Calculated properties

At the r²SCAN level, Ca3Pt2In3 (P-62m) shows a R at λ = 450 nm of 53 %, a R at λ = 550 nm of 57 %, a R at λ = 633 nm of 62 % and a R at λ = 650 nm of 64 %.
According to r²SCAN, Ba5Al5Bi (P-6m2) has a R at λ = 450 nm of 49 %, a R at λ = 550 nm of 46 %, a R at λ = 633 nm of 49 % and a R at λ = 650 nm of 49 %.
At the r²SCAN level, LaZr2 (Cmcm) shows a R at λ = 450 nm of 63 %, a R at λ = 550 nm of 64 %, a R at λ = 633 nm of 65 % and a R at λ = 650 nm of 65 %.
At the r²SCAN+rVV10 level, Cu2(SeH)Se (C2/m) shows a R at λ = 450 nm of 18 %, a R at λ = 550 nm of 14 %, a R at λ = 633 nm of 11 % and a R at λ = 650 nm of 12 %.
At the r²SCAN+rVV10 level, Y4AlSe3 (Cmmm) shows a R at λ = 450 nm of 34 %, a R at λ = 550 nm of 37 %, a R at λ = 633 nm of 42 % and a R at λ = 650 nm of 43 %.
According to r²SCAN, In4Sn (C2/m) has a R at λ = 450 nm of 89 %, a R at λ = 550 nm of 89 %, a R at λ = 633 nm of 88 % and a R at λ = 650 nm of 88 %.
At the r²SCAN level, Y4ScS4 (I4/m) shows a R at λ = 450 nm of 42 %, a R at λ = 550 nm of 57 %, a R at λ = 633 nm of 68 % and a R at λ = 650 nm of 69 %.
According to r²SCAN, La8PtGa2 (C2/m) has a R at λ = 450 nm of 63 %, a R at λ = 550 nm of 65 %, a R at λ = 633 nm of 64 % and a R at λ = 650 nm of 64 %.
At the r²SCAN+rVV10 level, NiCoTe4 (P2/m) shows a R at λ = 450 nm of 53 %, a R at λ = 550 nm of 58 %, a R at λ = 633 nm of 60 % and a R at λ = 650 nm of 59 %.
At the r²SCAN level, ScHfRh2 (P4/mmm) shows a R at λ = 450 nm of 32 %, a R at λ = 550 nm of 37 %, a R at λ = 633 nm of 51 % and a R at λ = 650 nm of 53 %.
According to r²SCAN, Rh2Zn5 (R-3m) has a R at λ = 450 nm of 44 %, a R at λ = 550 nm of 52 %, a R at λ = 633 nm of 58 % and a R at λ = 650 nm of 59 %.
According to r²SCAN, Y2Co2B2C (C2/m) has a R at λ = 450 nm of 46 %, a R at λ = 550 nm of 48 %, a R at λ = 633 nm of 48 % and a R at λ = 650 nm of 48 %.
According to r²SCAN, Y5CS4 (I4/mmm) has a R at λ = 450 nm of 17 %, a R at λ = 550 nm of 31 %, a R at λ = 633 nm of 34 % and a R at λ = 650 nm of 36 %.
At the r²SCAN level, TmPtSn (P-62m) shows a R at λ = 450 nm of 41 %, a R at λ = 550 nm of 47 %, a R at λ = 633 nm of 54 % and a R at λ = 650 nm of 54 %.
According to r²SCAN, Y5IrPd2 (Pbam) has a R at λ = 450 nm of 36 %, a R at λ = 550 nm of 52 %, a R at λ = 633 nm of 56 % and a R at λ = 650 nm of 57 %.
At the r²SCAN+rVV10 level, Y5Sb4Se (Immm) shows a R at λ = 450 nm of 37 %, a R at λ = 550 nm of 38 %, a R at λ = 633 nm of 37 % and a R at λ = 650 nm of 37 %.